DFT results

Crystal & Space group & Theory & Result \\
\hline
Sc$_4$Se$_2$S & Cmmm & DFT (r2SCAN) & mean Bader effective charge Q$_B$ of Sc 1.34 e; mean Bader effective charge Q$_B$ of Se -1.79 e; mean Bader effective charge Q$_B$ of S -1.76 e \\
Al$_2$NiLa$_3$O$_9$ & P321 & r²SCAN+U & mean Bader effective charge Q$_B$ of La 2.15 e; mean Bader effective charge Q$_B$ of Ni 1.45 e; mean Bader effective charge Q$_B$ of Al 2.59 e; mean Bader effective charge Q$_B$ of O -1.45 e \\
CsNaLiBr3 & Cmcm & r²SCAN+rVV10 & mean Bader effective charge Q$_B$ of Cs 0.84 e; mean Bader effective charge Q$_B$ of Na 0.87 e; mean Bader effective charge Q$_B$ of Li 0.89 e; mean Bader effective charge Q$_B$ of Br -0.87 e \\
SnInNi$_4$Ba$_2$ & P-3m1 & DFT (r2SCAN) & mean Bader effective charge Q$_B$ of Ba 1.19 e; mean Bader effective charge Q$_B$ of Ni -0.50 e; mean Bader effective charge Q$_B$ of In -0.12 e; mean Bader effective charge Q$_B$ of Sn -0.28 e \\
Ga$_2$Pd$_4$FeSc & P4/mmm & DFT (r2SCAN) & mean Bader effective charge Q$_B$ of Sc 1.64 e; mean Bader effective charge Q$_B$ of Fe 0.71 e; mean Bader effective charge Q$_B$ of Pd -0.76 e; mean Bader effective charge Q$_B$ of Ga 0.34 e \\
GeIrTe & P2$_1$/c & DFT (r2SCAN) & mean Bader effective charge Q$_B$ of Ge 0.51 e; mean Bader effective charge Q$_B$ of Ir -0.59 e; mean Bader effective charge Q$_B$ of Te 0.08 e \\
Fe4NiPd2Pt2 & C2/m & DFT (r2SCAN) & mean Bader effective charge Q$_B$ of Fe 0.61 e; mean Bader effective charge Q$_B$ of Ni 0.03 e; mean Bader effective charge Q$_B$ of Pd -0.39 e; mean Bader effective charge Q$_B$ of Pt -0.83 e \\
AgCoY$_4$ & F-43m & DFT (r2SCAN) & mean Bader effective charge Q$_B$ of Y 1.10 e; mean Bader effective charge Q$_B$ of Co -2.51 e; mean Bader effective charge Q$_B$ of Ag -1.56 e \\
Ga$_2$IrRhY$_2$ & Pmc2$_1$ & DFT (r2SCAN) & mean Bader effective charge Q$_B$ of Y 1.68 e; mean Bader effective charge Q$_B$ of Rh -1.37 e; mean Bader effective charge Q$_B$ of Ir -1.80 e; mean Bader effective charge Q$_B$ of Ga -0.10 e \\
IrRhHf$_2$As$_2$ & Pm & DFT (r2SCAN) & mean Bader effective charge Q$_B$ of Hf 1.78 e; mean Bader effective charge Q$_B$ of Rh -1.09 e; mean Bader effective charge Q$_B$ of Ir -1.38 e; mean Bader effective charge Q$_B$ of As -0.55 e \\
C$_{20}$H$_{16}$F$_8$I$_4$O$_4$ & P-1 & r²SCAN+rVV10 & mean Bader effective charge Q$_B$ of C 0.41 e; mean Bader effective charge Q$_B$ of H 0.04 e; mean Bader effective charge Q$_B$ of O -1.13 e; mean Bader effective charge Q$_B$ of I 0.28 e; mean Bader effective charge Q$_B$ of F -0.68 e \\
Ba2Pd2Ga & Fdd2 & DFT (r2SCAN) & mean Bader effective charge Q$_B$ of Ba 1.14 e; mean Bader effective charge Q$_B$ of Pd -0.99 e; mean Bader effective charge Q$_B$ of Ga -0.29 e \\
InAuY & P6$_3$/mmc & DFT (r2SCAN) & mean Bader effective charge Q$_B$ of Y 1.71 e; mean Bader effective charge Q$_B$ of Au -1.48 e; mean Bader effective charge Q$_B$ of In -0.23 e \\
Al$_5$C$_3$N & P6$_3$/mmc & DFT (r2SCAN) & mean Bader effective charge Q$_B$ of Al 2.40 e; mean Bader effective charge Q$_B$ of C -3.15 e; mean Bader effective charge Q$_B$ of N -2.56 e \\
CoFe$_4$Ta & F-43m & DFT (r2SCAN) & mean Bader effective charge Q$_B$ of Ta 1.13 e; mean Bader effective charge Q$_B$ of Fe -0.26 e; mean Bader effective charge Q$_B$ of Co -0.09 e \\
CH$_5$PO$_3$N$_2$ & P-1 & r²SCAN+rVV10 & mean Bader effective charge Q$_B$ of C 0.80 e; mean Bader effective charge Q$_B$ of H 0.54 e; mean Bader effective charge Q$_B$ of P 3.70 e; mean Bader effective charge Q$_B$ of O -1.51 e; mean Bader effective charge Q$_B$ of N -1.34 e \\
ZnIrCoZr & F-43m & DFT (r2SCAN) & mean Bader effective charge Q$_B$ of Zr 1.65 e; mean Bader effective charge Q$_B$ of Co -0.27 e; mean Bader effective charge Q$_B$ of Ir -1.62 e; mean Bader effective charge Q$_B$ of Zn 0.24 e \\
KTlGeSe3 & C2/m & r²SCAN+rVV10 & mean Bader effective charge Q$_B$ of K 0.83 e; mean Bader effective charge Q$_B$ of Tl 0.56 e; mean Bader effective charge Q$_B$ of Ge 1.01 e; mean Bader effective charge Q$_B$ of Se -0.80 e \\
Pt$_2$Mg & Pnma & DFT (r2SCAN) & mean Bader effective charge Q$_B$ of Mg 1.64 e; mean Bader effective charge Q$_B$ of Pt -0.82 e \\
RhCs$_3$Cl$_7$ & P4/mbm & r²SCAN+rVV10 & mean Bader effective charge Q$_B$ of Cs 0.88 e; mean Bader effective charge Q$_B$ of Rh 1.19 e; mean Bader effective charge Q$_B$ of Cl -0.55 e \\
Zn$_6$MnHf$_2$ & P-3m1 & DFT (r2SCAN) & mean Bader effective charge Q$_B$ of Hf 1.42 e; mean Bader effective charge Q$_B$ of Mn 0.16 e; mean Bader effective charge Q$_B$ of Zn -0.50 e \\
Ga$_2$AgPd$_8$ & C2/m & DFT (r2SCAN) & mean Bader effective charge Q$_B$ of Pd -0.19 e; mean Bader effective charge Q$_B$ of Ag 0.13 e; mean Bader effective charge Q$_B$ of Ga 0.70 e \\
Sc$_6$C$_2$OS$_3$ & C2/m & DFT (r2SCAN) & mean Bader effective charge Q$_B$ of Sc 1.73 e; mean Bader effective charge Q$_B$ of C -2.25 e; mean Bader effective charge Q$_B$ of O -1.52 e; mean Bader effective charge Q$_B$ of S -1.45 e \\
ThB$_{12}$ (thorium dodecaboride) & Fm-3m & DFT (r2SCAN) & mean Bader effective charge Q$_B$ of Th 2.06 e; mean Bader effective charge Q$_B$ of B -0.17 e \\
Ga$_4$CuNi$_3$Y$_2$ & P-4m2 & DFT (r2SCAN) & mean Bader effective charge Q$_B$ of Y 1.75 e; mean Bader effective charge Q$_B$ of Ni -0.76 e; mean Bader effective charge Q$_B$ of Cu -0.44 e; mean Bader effective charge Q$_B$ of Ga -0.20 e \\
Zn$_2$Cu$_5$Si & I4/mmm & DFT (r2SCAN) & mean Bader effective charge Q$_B$ of Cu -0.07 e; mean Bader effective charge Q$_B$ of Zn 0.16 e; mean Bader effective charge Q$_B$ of Si 0.03 e \\
GaTb$_3$O$_6$ & Cmc2$_1$ & DFT (r2SCAN) & mean Bader effective charge Q$_B$ of Tb 2.19 e; mean Bader effective charge Q$_B$ of Ga 1.85 e; mean Bader effective charge Q$_B$ of O -1.40 e \\
Pu$_2$LuO$_6$ & Immm & r²SCAN+U & mean Bader effective charge Q$_B$ of Lu 2.26 e; mean Bader effective charge Q$_B$ of Pu 2.57 e; mean Bader effective charge Q$_B$ of O -1.23 e \\
ZnMgSc$_2$ & P4/mmm & DFT (r2SCAN) & mean Bader effective charge Q$_B$ of Sc 1.22 e; mean Bader effective charge Q$_B$ of Mg -0.40 e; mean Bader effective charge Q$_B$ of Zn -2.03 e \\
C$_{14}$H$_{13}$NOS & P2$_1$ & r²SCAN+rVV10 & mean Bader effective charge Q$_B$ of C 0.06 e; mean Bader effective charge Q$_B$ of H 0.10 e; mean Bader effective charge Q$_B$ of O -1.16 e; mean Bader effective charge Q$_B$ of N -1.27 e; mean Bader effective charge Q$_B$ of S 0.29 e \\
Ac$_3$CeCs$_3$Se$_8$ & R-3m & r²SCAN+rVV10 & mean Bader effective charge Q$_B$ of Cs 0.80 e; mean Bader effective charge Q$_B$ of Ce 1.88 e; mean Bader effective charge Q$_B$ of Ac 2.01 e; mean Bader effective charge Q$_B$ of Se -1.29 e \\
Ru$_5$V$_2$SiB$_2$ & P4/mbm & DFT (r2SCAN) & mean Bader effective charge Q$_B$ of V 1.24 e; mean Bader effective charge Q$_B$ of Ru -0.55 e; mean Bader effective charge Q$_B$ of Si 0.67 e; mean Bader effective charge Q$_B$ of B -0.21 e \\